Computed values

## Cs2HgSiTe4 (space group I-42m, No. 121)
r²SCAN+rVV10 results
electron effective mass: 0.41 m_0

## C20H18N2O6 (space group P-1)
r²SCAN+rVV10 results
electron effective mass: 2.60 m_0

## ZrTeHI (space group R3m, No. 160)
rev-vdW-DF2 results
electron effective mass: 0.76 m_0

## CuAlSnS4 (space group I-4, No. 82)
r²SCAN results
electron effective mass: 0.31 m_0